Simulation summary

Formula & Symmetry & Functional & Energy above hull [meV/atom] & Cohesive energy [eV/atom] & States at Fermi level [per eV per atom] & Unenhanced Sommerfeld coefficient [mJ/(mol K²)] & Density [g/cm³] \\
\hline
Y$_{2}$FeGa$_{6}$ & No. 225 & DFT-r2SCAN & 23 & 3.86 & 0.32 & 6.75 & 6.66 \\